According to r²SCAN, tetragonal LaYIr2P2O2 in P4mm, tetragonal has an unscreened free-electron (Drude) plasma energy of 3.43 eV, a minimum Drude plasma frequency over polarization directions of 0.57 eV, a lowest plasmon excitation energy of 16.57 eV, an α_s (opaque sample) of 64 %, a VLT (10 nm film) of 48 % and a hyperbolic bandwidth of 0.57 eV.
At the r²SCAN level, tetragonal Y4PtSe3 in I4/mmm, tetragonal shows an unscreened free-electron (Drude) plasma energy of 2.68 eV, a minimum Drude plasma frequency over polarization directions of 2.10 eV, a lowest plasmon excitation energy of 15.29 eV, an α_s (opaque sample) of 61 %, a VLT (10 nm film) of 55 % and a hyperbolic bandwidth of 0.00 eV.
According to r²SCAN, SrSc4In5 in P4/mmm has an unscreened free-electron (Drude) plasma energy of 3.06 eV, a minimum Drude plasma frequency over polarization directions of 1.84 eV, a lowest plasmon excitation energy of 12.16 eV, a plasmonic quality factor −ε_1/ε_2 at 633 nm of 0.11, an α_s (opaque sample) of 42 % and a VLT (10 nm film) of 24 %.
At the r²SCAN level, tetragonal Sc5Au4Ga in P4/mmm, tetragonal shows an unscreened free-electron (Drude) plasma energy of 4.58 eV, a minimum Drude plasma frequency over polarization directions of 3.76 eV, a lowest plasmon excitation energy of 12.21 eV, a plasmonic quality factor −ε_1/ε_2 at 633 nm of 0.20, an α_s (opaque sample) of 44 % and a VLT (10 nm film) of 42 %.
At the r²SCAN level, cubic TiFe4Rh in F-43m, cubic shows an unscreened free-electron (Drude) plasma energy of 3.16 eV, a lowest plasmon excitation energy of 9.43 eV, a plasmonic quality factor −ε_1/ε_2 at 633 nm of 0.27, an α_s (opaque sample) of 38 %, a VLT (10 nm film) of 19 % and a ⟨ε_2^inter⟩ (800–2500 nm) of 52.
According to r²SCAN, orthorhombic Sc2ZrRh in Imm2, orthorhombic has an unscreened free-electron (Drude) plasma energy of 3.94 eV, a minimum Drude plasma frequency over polarization directions of 3.14 eV, a lowest plasmon excitation energy of 13.78 eV, a plasmonic quality factor −ε_1/ε_2 at 633 nm of 0.10, an α_s (opaque sample) of 42 % and a VLT (10 nm film) of 26 %.
At the r²SCAN level, hexagonal Lu6FeSb2 in P-62m, hexagonal shows an unscreened free-electron (Drude) plasma energy of 1.98 eV, a minimum Drude plasma frequency over polarization directions of 1.90 eV, a lowest plasmon excitation energy of 14.87 eV, an α_s (opaque sample) of 51 %, a VLT (10 nm film) of 35 % and a hyperbolic bandwidth of 0.00 eV.
At the r²SCAN level, tetragonal NbAgZn6 in P4/mmm, tetragonal shows an unscreened free-electron (Drude) plasma energy of 4.94 eV, a minimum Drude plasma frequency over polarization directions of 3.93 eV, a lowest plasmon excitation energy of 13.93 eV, an α_s (opaque sample) of 43 %, a VLT (10 nm film) of 20 % and a hyperbolic bandwidth of 0.00 eV.
At the r²SCAN level, cubic Sr2Ca6PtAg in Fm-3m, cubic shows an unscreened free-electron (Drude) plasma energy of 3.32 eV, a lowest plasmon excitation energy of 4.30 eV, a width of the transparency window above the plasmon of 0.00 eV, a plasmonic quality factor −ε_1/ε_2 at 633 nm of 0.96, an α_s (opaque sample) of 36 % and a VLT (10 nm film) of 53 %.
At the r²SCAN level, rhombohedral CaMg2Au2Zn2 in R-3m, rhombohedral shows an unscreened free-electron (Drude) plasma energy of 6.21 eV, a minimum Drude plasma frequency over polarization directions of 4.76 eV, a lowest plasmon excitation energy of 9.18 eV, a plasmonic quality factor −ε_1/ε_2 at 633 nm of 1.9, an α_s (opaque sample) of 25 % and a VLT (10 nm film) of 47 %.
At the r²SCAN level, tetragonal Sc2NiPd in P4/mmm, tetragonal shows an unscreened free-electron (Drude) plasma energy of 6.54 eV, a lowest plasmon excitation energy of 11.99 eV, a plasmonic quality factor −ε_1/ε_2 at 633 nm of 0.24, an α_s (opaque sample) of 40 %, a VLT (10 nm film) of 46 % and a hyperbolic bandwidth of 0.00 eV.
According to r²SCAN, orthorhombic BaSn4 in Cmcm, orthorhombic has an unscreened free-electron (Drude) plasma energy of 4.98 eV, a minimum Drude plasma frequency over polarization directions of 4.57 eV, a lowest plasmon excitation energy of 11.99 eV, a plasmonic quality factor −ε_1/ε_2 at 633 nm of 0.94, an α_s (opaque sample) of 26 % and a VLT (10 nm film) of 22 %.
At the r²SCAN level, Ca2ScIn3 in Cmmm shows an unscreened free-electron (Drude) plasma energy of 4.09 eV, a minimum Drude plasma frequency over polarization directions of 3.55 eV, a lowest plasmon excitation energy of 11.63 eV, a plasmonic quality factor −ε_1/ε_2 at 633 nm of 0.07, an α_s (opaque sample) of 39 % and a VLT (10 nm film) of 21 %.
At the r²SCAN level, hexagonal Ba3Cu2Zn4 in P-6m2, hexagonal shows an unscreened free-electron (Drude) plasma energy of 3.76 eV, a minimum Drude plasma frequency over polarization directions of 2.82 eV, a lowest plasmon excitation energy of 9.18 eV, a plasmonic quality factor −ε_1/ε_2 at 633 nm of 1.1, an α_s (opaque sample) of 33 % and a VLT (10 nm film) of 43 %.
At the r²SCAN level, hexagonal BaPt5 in P6/mmm, hexagonal shows an unscreened free-electron (Drude) plasma energy of 4.46 eV, a minimum Drude plasma frequency over polarization directions of 4.08 eV, a plasmonic quality factor −ε_1/ε_2 at 633 nm of 0.25, an α_s (opaque sample) of 35 %, a VLT (10 nm film) of 19 % and a hyperbolic bandwidth of 0.00 eV.
According to r²SCAN, hexagonal CaRu2Zn3 in P6/mmm, hexagonal has an unscreened free-electron (Drude) plasma energy of 4.27 eV, a minimum Drude plasma frequency over polarization directions of 2.56 eV, a lowest plasmon excitation energy of 12.31 eV, a plasmonic quality factor −ε_1/ε_2 at 633 nm of 0.21, an α_s (opaque sample) of 40 % and a VLT (10 nm film) of 29 %.